Calculated properties

Q: What does BEEF-vdW give for cubic Zn3HgSe4 (#215)?
A: The conventional cell volume is 206.9 Å³, the number of atoms in the cell is 8 and the volume per atom is 25.87 Å³.

Task: estimate the rev-vdW-DF2 result for antifluorite K2S.
Answer: conventional cell volume (12 atoms) 400.3 Å³

Task: estimate the PET-OMat-S (machine-learned potential) result for orthorhombic CuVO3 (#63).
Answer: conventional cell volume (Z = 4) 287.0 Å³

Q: What does LDA give for alpha-cristobalite-like CO2 (#92)?
A: The conventional cell volume is 87.54 Å³ and the number of atoms in the cell is 12.

Q: What does r2SCAN give for rhombohedral Ca3Mg2Al7 (#166)?
A: The conventional cell volume (hexagonal axes, 36 atoms) is 769.7 Å³.

Q: What does PBEsol give for tetragonal BaAu3Ga (#107)?
A: The conventional cell volume (Z = 2) is 227.1 Å³.

Task: estimate the r2SCAN+D3(BJ) result for AlSCl (P21/m).
Answer: conventional cell volume (6 atoms) 144.0 Å³

Task: estimate the PET-MAD-S 1.6 (machine-learned potential) result for CuAgCl2 (P4/mmm).
Answer: conventional cell volume 76.45 Å³ and number of formula units Z 1

Task: estimate the r2SCAN result for RuCuAl3 (I4mm).
Answer: conventional cell volume (Z = 2) 135.2 Å³

Q: What does r2SCAN+rVV10 give for monoclinic CaTlBr3 (#11)?
A: The conventional cell volume is 335.3 Å³ and the number of atoms in the cell is 10.

Task: estimate the PBE result for monoclinic Ge3Si3N8 (#6).
Answer: conventional cell volume (14 atoms) 162.7 Å³

Task: estimate the r2SCAN result for cubic YbNi4Zn (#216) (remark: doubtful).
Answer: conventional cell volume (Z = 4) 309.4 Å³ and volume per atom 12.89 Å³

Q: What does MACE-MPA-0 (machine-learned potential) give for GaPN2O (Cm)?
A: The conventional cell volume is 244.4 Å³, the number of formula units Z is 4 and the volume per atom is 12.22 Å³.

Task: estimate the MACE-MPA-0 (machine-learned potential) result for HfZr3S8 (P-4m2).
Answer: conventional cell volume 251.1 Å³ and number of formula units Z 1

Task: estimate the PBEsol result for BeZn2S3 (R3m).
Answer: conventional cell volume (hexagonal axes, Z = 3) 315.7 Å³

Task: estimate the PET-OMat-S (machine-learned potential) result for tetragonal TiRh2Ni (#123).
Answer: conventional cell volume 53.66 Å³ and number of formula units Z 1

Task: estimate the HSE06 result for tetragonal Ti2Au2Cu2InAl (#115).
Answer: conventional cell volume 126.9 Å³, number of formula units Z 1 and volume per atom 15.87 Å³

Task: estimate the r2SCAN result for rhombohedral SrCaU2O8 (#166).
Answer: conventional cell volume (hexagonal axes) 475.9 Å³ and number of atoms in the cell 36

Task: estimate the r2SCAN result for monoclinic SrMg2Ti2O7 (#8).
Answer: conventional cell volume 543.5 Å³, number of atoms in the cell 48 and volume per atom 11.32 Å³

Task: estimate the MACE-MPA-0 (machine-learned potential) result for monoclinic PtIr3 (#10).
Answer: conventional cell volume (Z = 1) 60.80 Å³

Q: What does PBE+D3(BJ) give for NaLiBa2Bi2 (P-62m)?
A: The conventional cell volume is 617.0 Å³ and the number of formula units Z is 3.

Q: What does r2SCAN give for tetragonal Al3Au2Zn (#123)?
A: The conventional cell volume (Z = 1) is 97.80 Å³ and the volume per atom is 16.30 Å³.

Q: What does MACE-MPA-0 (machine-learned potential) give for MnTe (Fm-3m) (remark: not the ground state)?
A: The conventional cell volume (8 atoms) is 193.9 Å³.

Q: What does r2SCAN+rVV10 give for monoclinic CsBa2YBr8 (#10)?
A: The conventional cell volume is 451.1 Å³ and the number of atoms in the cell is 12.